r2SCAN predicts that Mn2Pd3Ag (P4/mmm, No. 123) has a hull distance of 5 meV atom⁻¹, a cohesive energy Ec of 4.02 eV atom⁻¹, an electronic density of states at the Fermi level N(EF) of 0.25 per eV per atom, a γ_band of 3.48 mJ/(mol K²) and a mass density of 9.78 g/cc.
r2SCAN predicts that MnPt2Cu5 (Pbam, No. 55) has a hull distance of 22 meV atom⁻¹, a cohesive energy Ec of 4.51 eV atom⁻¹, an electronic density of states at the Fermi level N(EF) of 0.27 per eV per atom, a γ_band of 5.12 mJ/(mol K²), a mass density of 12.31 g/cc and a ΔHf (incl. SOC) of -0.239 eV atom⁻¹.
r2SCAN+rVV10 gives BaYTe2 (R-3m, No. 166) a hull distance of 24 meV atom⁻¹, a cohesive energy Ec of 4.72 eV atom⁻¹, an electronic density of states at the Fermi level N(EF) of 0.45 per eV per atom, a γ_band of 4.28 mJ/(mol K²), a mass density of 5.75 g/cc and a ΔHf (incl. SOC) of -1.814 eV atom⁻¹.
r2SCAN gives HfPt9Ga2 (P4/mmm, No. 123) a hull distance of 4 meV atom⁻¹, a cohesive energy Ec of 5.97 eV atom⁻¹, an electronic density of states at the Fermi level N(EF) of 0.58 per eV per atom, a γ_band of 16.4 mJ/(mol K²), a mass density of 18.72 g/cc and a ΔHf (incl. SOC) of -0.678 eV atom⁻¹.
r2SCAN gives ScTiCo2 (Fm-3m, No. 225) a hull distance of 33 meV atom⁻¹, a cohesive energy Ec of 4.88 eV atom⁻¹, an electronic density of states at the Fermi level N(EF) of 0.36 per eV per atom, a γ_band of 3.40 mJ/(mol K²) and a mass density of 6.10 g/cc.
r2SCAN gives HfPdIn5 (P4/mmm, No. 123) a hull distance of 89 meV atom⁻¹, a cohesive energy Ec of 3.46 eV atom⁻¹, an electronic density of states at the Fermi level N(EF) of 0.35 per eV per atom, a γ_band of 5.67 mJ/(mol K²), a mass density of 9.23 g/cc and a ΔHf (incl. SOC) of -0.257 eV atom⁻¹.
r2SCAN gives Dy2Rh3Si5 (Ibam, No. 72) a hull distance of 0.0 meV atom⁻¹, an electronic density of states at the Fermi level N(EF) of 0.38 per eV per atom, a γ_band of 8.9 mJ/(mol K²) and a mass density of 7.92 g/cc.
r2SCAN gives Y4AgSeS2 (P2/m, No. 10) a hull distance of 54 meV atom⁻¹, a cohesive energy Ec of 5.14 eV atom⁻¹, an electronic density of states at the Fermi level N(EF) of 0.61 per eV per atom, a γ_band of 11.60 mJ/(mol K²) and a mass density of 5.47 g/cc.
r2SCAN predicts that FePd5S (P4/mmm) has a hull distance of 38 meV atom⁻¹, a cohesive energy Ec of 4.22 eV atom⁻¹, an electronic density of states at the Fermi level N(EF) of 0.47 per eV per atom, a γ_band of 7.70 mJ/(mol K²) and a mass density of 9.83 g/cc.
r2SCAN predicts that Mn2PdAu3 (Cmmm, No. 65) has a hull distance of 32 meV atom⁻¹, a cohesive energy Ec of 3.80 eV atom⁻¹, an electronic density of states at the Fermi level N(EF) of 0.41 per eV per atom, a γ_band of 5.82 mJ/(mol K²), a mass density of 13.71 g/cc and a ΔHf (incl. SOC) of -0.340 eV atom⁻¹.
r2SCAN predicts that La2Pd8Sb (Amm2, No. 38) has a hull distance of 37 meV atom⁻¹, a cohesive energy Ec of 4.64 eV atom⁻¹, an electronic density of states at the Fermi level N(EF) of 0.38 per eV per atom, a γ_band of 9.8 mJ/(mol K²), a mass density of 9.53 g/cc and a ΔHf (incl. SOC) of -0.712 eV atom⁻¹.
r2SCAN gives Zr5ZnSb2 (I4/mcm) a hull distance of 0.0 meV atom⁻¹, a cohesive energy Ec of 5.05 eV atom⁻¹, an electronic density of states at the Fermi level N(EF) of 0.60 per eV per atom, a γ_band of 11.36 mJ/(mol K²), a mass density of 7.43 g/cc and a ΔHf (incl. SOC) of -0.673 eV atom⁻¹.
r2SCAN predicts that NbV6Mo2 (C2/m, No. 12) has a hull distance of 43 meV atom⁻¹, a cohesive energy Ec of 5.13 eV atom⁻¹, an electronic density of states at the Fermi level N(EF) of 1.20 per eV per atom, a γ_band of 25.47 mJ/(mol K²) and a mass density of 7.60 g/cc.
r2SCAN gives Cu6AuGe2 (Immm, No. 71) a hull distance of 116 meV atom⁻¹, a cohesive energy Ec of 3.74 eV atom⁻¹, an electronic density of states at the Fermi level N(EF) of 0.25 per eV per atom, a γ_band of 5.22 mJ/(mol K²), a mass density of 9.97 g/cc and a ΔHf (incl. SOC) of 0.093 eV atom⁻¹.
r2SCAN gives Er2Fe3Si5 (P4/mnc, No. 128) a hull distance of 0.0 meV atom⁻¹, an electronic density of states at the Fermi level N(EF) of 0.31 per eV per atom, a γ_band of 7.4 mJ/(mol K²), a mass density of 7.45 g/cc and a total mag. moment w/o 4f contribution of 0.00 μB per formula unit.
r2SCAN gives Sr3Cu2Zn2As4 (P-3m1, No. 164) a hull distance of 0.0 meV atom⁻¹, a cohesive energy Ec of 3.40 eV atom⁻¹, an electronic density of states at the Fermi level N(EF) of 0.007 per eV per atom, a γ_band of 0.18 mJ/(mol K²) and a mass density of 5.54 g/cc.
r2SCAN predicts that SrAg3In (Imma) has a hull distance of 86 meV atom⁻¹, a cohesive energy Ec of 2.77 eV atom⁻¹, an electronic density of states at the Fermi level N(EF) of 0.54 per eV per atom, a γ_band of 6.35 mJ/(mol K²) and a mass density of 7.20 g/cc.
r2SCAN predicts that Magnéli phase V9O17 has a hull distance of 3 meV atom⁻¹, a cohesive energy Ec of 6.13 eV atom⁻¹, an electronic density of states at the Fermi level N(EF) of 0.27 per eV per atom, a γ_band of 16.1 mJ/(mol K²) and a mass density of 4.71 g/cc.
r2SCAN gives Pd14GaGe (Amm2) a hull distance of 66 meV atom⁻¹, a cohesive energy Ec of 4.19 eV atom⁻¹, an electronic density of states at the Fermi level N(EF) of 1.04 per eV per atom, a γ_band of 39.0 mJ/(mol K²) and a mass density of 11.37 g/cc.
r2SCAN gives ordered Hf0.5Ti0.5Mn (Fm-3m, No. 225) a hull distance of 101 meV atom⁻¹, a cohesive energy Ec of 4.42 eV atom⁻¹, an electronic density of states at the Fermi level N(EF) of 1.35 per eV per atom, a γ_band of 6.36 mJ/(mol K²), a mass density of 8.57 g/cc and a ΔHf (incl. SOC) of -0.049 eV atom⁻¹.
r2SCAN gives V5Fe6Ga (Immm, No. 71) a hull distance of 94 meV atom⁻¹, a cohesive energy Ec of 4.59 eV atom⁻¹, an electronic density of states at the Fermi level N(EF) of 0.98 per eV per atom, a γ_band of 27.7 mJ/(mol K²) and a mass density of 7.22 g/cc.
r2SCAN+U predicts that CsTl2NpBr8 (P2/m, No. 10) has a hull distance of 126 meV atom⁻¹, an electronic density of states at the Fermi level N(EF) of 0.17 per eV per atom, a γ_band of 4.9 mJ/(mol K²), a mass density of 4.74 g/cc and a DOS(EF) (with SOC) of 0.23 per eV per atom.
r2SCAN predicts that CaMg15 (P-6m2, No. 187) has a hull distance of 37 meV atom⁻¹, a cohesive energy Ec of 1.72 eV atom⁻¹, an electronic density of states at the Fermi level N(EF) of 0.45 per eV per atom, a γ_band of 17.0 mJ/(mol K²) and a mass density of 1.77 g/cc.
r2SCAN gives Sc2Nb4Ga3C3 (C2/c, No. 15) a hull distance of 0.0 meV atom⁻¹, a cohesive energy Ec of 6.12 eV atom⁻¹, an electronic density of states at the Fermi level N(EF) of 0.55 per eV per atom, a γ_band of 15.6 mJ/(mol K²) and a mass density of 6.46 g/cc.
r2SCAN gives LaNiSn2 (Cmcm, No. 63) a hull distance of 0.0 meV atom⁻¹, a cohesive energy Ec of 4.47 eV atom⁻¹, an electronic density of states at the Fermi level N(EF) of 0.47 per eV per atom, a γ_band of 4.44 mJ/(mol K²), a mass density of 7.67 g/cc and a ΔHf (incl. SOC) of -0.699 eV atom⁻¹.
r2SCAN predicts that Sc7Ni2Te2 (Imm2, No. 44) has a hull distance of 5 meV atom⁻¹, a cohesive energy Ec of 4.51 eV atom⁻¹, an electronic density of states at the Fermi level N(EF) of 0.74 per eV per atom, a γ_band of 19.2 mJ/(mol K²), a mass density of 4.82 g/cc and a ΔHf (incl. SOC) of -0.688 eV atom⁻¹.
r2SCAN gives SrRu2Zn2B (P4/mmm, No. 123) a hull distance of 30 meV atom⁻¹, a cohesive energy Ec of 4.17 eV atom⁻¹, an electronic density of states at the Fermi level N(EF) of 0.63 per eV per atom, a γ_band of 8.94 mJ/(mol K²) and a mass density of 7.15 g/cc.
r2SCAN predicts that Ti7VN8 (Fm-3m, No. 225) has a hull distance of 5 meV atom⁻¹, a cohesive energy Ec of 6.60 eV atom⁻¹, an electronic density of states at the Fermi level N(EF) of 0.36 per eV per atom, a γ_band of 13.6 mJ/(mol K²) and a mass density of 5.48 g/cc.
r2SCAN+rVV10 gives InTi3Se6 (P-3m1, No. 164) a hull distance of 41 meV atom⁻¹, a cohesive energy Ec of 4.54 eV atom⁻¹, an electronic density of states at the Fermi level N(EF) of 0.37 per eV per atom, a γ_band of 8.6 mJ/(mol K²) and a mass density of 5.43 g/cc.
r2SCAN gives Ca3Cu7Ga2 (R-3m) a hull distance of 65 meV atom⁻¹, a cohesive energy Ec of 3.45 eV atom⁻¹, an electronic density of states at the Fermi level N(EF) of 0.42 per eV per atom, a γ_band of 11.8 mJ/(mol K²) and a mass density of 5.92 g/cc.
r2SCAN+rVV10 gives Ba2Eu2BiAsO (I4mm, No. 107) a hull distance of 9 meV atom⁻¹, a cohesive energy Ec of 4.39 eV atom⁻¹, an electronic density of states at the Fermi level N(EF) of 0.11 per eV per atom, a γ_band of 1.89 mJ/(mol K²), a mass density of 6.85 g/cc and a ΔHf (incl. SOC) of -1.852 eV atom⁻¹.
r2SCAN gives MgPd4Al3 (P4/mmm) a hull distance of 12 meV atom⁻¹, a cohesive energy Ec of 4.48 eV atom⁻¹, an electronic density of states at the Fermi level N(EF) of 0.32 per eV per atom, a γ_band of 6.08 mJ/(mol K²) and a mass density of 7.59 g/cc.